{"formula": "AgGa2Ge", "sg": "P4/mmm", "xc": "HSE06", "unit cell volume (4 atoms) [Å³]": 73.44}
{"formula": "LiAlSe2", "sg": "Pna21", "xc": "r2SCAN", "conventional cell volume [Å³]": 372.6, "number of formula units Z": 4, "volume per atom [Å³]": 23.29}
{"formula": "Al4PSb3", "sg": "#65", "xc": "LDA", "volume of the unit cell [Å³]": 317.3, "number of formula units Z": 2}
{"formula": "half-Heusler HfPtGe", "sg": "F-43m", "xc": "PET-OMAD-S (machine-learned potential)", "unit-cell volume (Z = 4) [Å³]": 227.6}